compound  space group  case  method  remark  result
monoclinic SrAgF₄  C2/m  -  r2SCAN shifted to the HSE06 gap  -  refractive index at 589 nm (at 33° from a) 1.50; refractive index at 589 nm (along b) 1.67; refractive index at 589 nm (at 43° from c) 1.72
triclinic C₈H₁₄O₁₂Zn  P1̄  -  r2SCAN+rVV10  -  bulk modulus 28 GPa
tetragonal CdIn₂SiAs₄  I4̄2m  at a temperature of 300 K  r2SCAN+rVV10  -  frequency below which heat is carried in 100 nm grains (50%) 50 cm-1; frequency below which heat is carried in 100 nm grains (90%) 111 cm-1
Zn2Nb2Te5  P-3m1  -  r2SCAN+rVV10  -  density 7.31 g/cm³; energy above competing phases 198 meV/atom; cohesive energy 3.62 eV/atom; states at Fermi level 0.16 per eV per atom
orthorhombic Ti₄Pd₅Al  Pmmm  -  DFT-r2SCAN  -  mean Bader charge (Ti) 1.27 e; mean Bader charge (Pd) -1.27 e; mean Bader charge (Al) 1.27 e
TiRh5P  P4/mmm  -  DFT-r2SCAN  -  elastic constant (C11) 375 GPa; elastic constant (C12) 191 GPa; elastic constant (C13) 180 GPa; elastic constant (C33) 378 GPa; elastic constant (C44) 115 GPa; elastic constant (C66) 180 GPa
R3̄m B(011̄2) covered by Fm3̄m ZrN(100)  -  -  r2SCAN+rVV10  this method failed a lab check: work of separation  work of separation 2.72 J/m²
monoclinic La₃CoSi₃  C2/m  -  DFT-r2SCAN  -  shear modulus 38.9 GPa; Young's modulus 96.7 GPa; Poisson ratio 0.24; density 5.69 g/cm³; hydrostatic bulk modulus 61.9 GPa; universal anisotropy index 0.50
orthorhombic K₂NaAlP₂  Ibam  (0 1 1) facet, P termination above K, from the bulk band edges  r2SCAN+rVV10  -  surface ionization energy 3.89 eV
tetragonal Hf₂NbMn  P4/mmm  -  DFT-r2SCAN  -  states at the Fermi level 1.12 per eV per atom
orthorhombic SrV₂O₅  Pmmn  -  r2SCAN+U  -  energy of formation -2.81 eV per atom
P4/mmm TiAl(110) on Fm-3m BaO(100)  -  -  r2SCAN+rVV10  -  shortest distance across 1.93 Å; interface dipole 3.34 eV
tetragonal Cs₃RuO₂  P4₂/mnm  -  r2SCANh  -  calculated least direct gap 1.46 eV; density 4.97 g/cm³
C10H24Br3HgN  P-1  -  r2SCAN+rVV10  -  mean Bader charge (N) -1.00 e; mean Bader charge (H) 0.04 e; mean Bader charge (Hg) 0.69 e; mean Bader charge (C) 0.09 e; mean Bader charge (Br) -0.49 e
monoclinic K₃VCl₆  P2₁/c  -  r2SCAN+U+rVV10  -  net moment 0.20 μB per atom
orthorhombic RaPb₂S₃  Immm  -  r2SCAN+rVV10  -  nearest neighbours (Pb–S) 2.94 Å; nearest neighbours (Ra–S) 3.10 Å
Nb5Cu4Si4  I4/m  -  DFT-r2SCAN  -  plasma frequency 2.49 eV; rms Fermi velocity 3.53 ×10⁵ m/s; resistivity times mean free path 28.8 ×10⁻¹⁶ Ω m²; lowest plasma frequency 2.35 eV; highest plasma frequency 2.76 eV; resistivity times mean free path along best axis 24.1 ×10⁻¹⁶ Ω m²
cubic Sc₄Fe₇Ge₆  Im3̄m  -  DFT-r2SCAN  -  states at the Fermi level per eV per atom of its element (Sc 3d) 0.43; states at the Fermi level per eV per atom of its element (Fe 3d) 0.92; states at the Fermi level per eV per atom of its element (Ge 4s) 0.030; states at the Fermi level per eV per atom of its element (Ge 4p) 0.20
triclinic Na₂CuRhF₈  P1̄  -  r2SCAN shifted to the HSE06 gap  -  refractive index at long wavelengths 1.59; electronic permittivity 2.52; refractive index at 589 nm 1.63; birefringence at long wavelengths 0.127; birefringence at 589 nm 0.146; onset of direct absorption at 1 per μm 2.49 eV
SiCN:H glass (53 at.% Si, 30 at.% C, 7 at.% N and 10 at.% H, ρ = 2.502 g/cm³)  -  -  r2SCAN+rVV10  a learned potential made the glass  electronic dielectric constant 8.89; static dielectric constant 13.1
Cd2GeSiAs4  I-4  P on Si's site  DFT-HSE06  -  transition level above valence band (+1/0) 1.01 eV; transition level below conduction band (+1/0) 0.00 eV
tetragonal ZrVSi  I4/mmm  -  DFT-r2SCAN  -  unscreened plasma energy of free electrons 3.39 eV; least unscreened plasma energy over polarisations 2.62 eV; lowest plasmon 18.01 eV; sunlight absorbed by an opaque piece 44 %; daylight through a 10 nm film 22 %; width of hyperbolic range 0.00 eV
NiCu3Au4  Pmmm  -  DFT-r2SCAN  -  mean interband ε2 from 800 to 2500 nm 28
orthorhombic Y₃Ge₄  Cmcm  neutral V_Ge, 4a position, fractional coordinates 0, 0, 0, germanium-rich environment  DFT-r2SCAN  -  defect formation energy 1.12 eV
orthorhombic cesium tetrathiotungstate  Pnma  -  r2SCAN+rVV10  -  hole mass (along b) 1.6 m_e; hole mass (along c) 2.5 m_e; hole mass (along a) 7.6 m_e
tetragonal CuIn₂PS₂  I4̄m2  Mg_In, growth conditions most conducive to defect formation  r2SCAN with HSE06 band edges  -  formation energy with Fermi level at valence band top (charge 0) 1.52 eV; formation energy with Fermi level at valence band top (charge -1) 1.57 eV
triclinic AsS₂  P1̄  -  r2SCAN+rVV10  -  hole mass (at 19° from the normal to the bc plane) 0.34 m_e; hole mass (at 19° from c) 0.96 m_e; hole mass (at 3° from the normal to the ac plane) 10 m_e
hexagonal PtGeSi  P6̄2m  -  PET-OMat-S (machine-learned potential)  -  volume 17.0 Å³ per atom
monoclinic RbTlCuAuI₄  C2  -0.5% [100] uniaxial strain  DFT-HSE06  -  longest distance from Cu to its first shell of neighbours 2.840 Å; mean transverse strain 0.181 %
tetragonal Ba₂Zn₄InGa₃  P4̄m2  -  DFT-r2SCAN  -  plasma frequency 5.19 eV; rms Fermi velocity 7.59 ×10⁵ m/s; resistivity times mean free path 14.4 ×10⁻¹⁶ Ω m²; lowest plasma frequency 4.46 eV; highest plasma frequency 5.52 eV; resistivity times mean free path along best axis 12.6 ×10⁻¹⁶ Ω m²
orthorhombic SrGe₂B₂O₈  Pnma  -  r2SCAN shifted to the HSE06 gap  -  refractive index at long wavelengths 1.67; electronic permittivity 2.80; refractive index at 589 nm 1.69; birefringence at long wavelengths 0.005; birefringence at 589 nm 0.005; Abbe number 66
hexagonal MnNb₃S₆  P6₃22  -  DFT-r2SCAN  -  log moment slope with log volume 0.37; hydrostatic bulk modulus 70.5 GPa